Calculated properties

[r2SCAN meta-GGA] Na2Hf3BS4 (space group R-3m): density ρ = 6.57 g/cm3, atomization energy per atom = 5.46 eV per atom, DOS at EF = 0.21 per eV per atom
[DFT (PBEsol)] Ca2MgCuSb4 (space group P-4m2, tetragonal): density ρ = 5.48 g/cm3, DOS at EF = 0.50 per eV per atom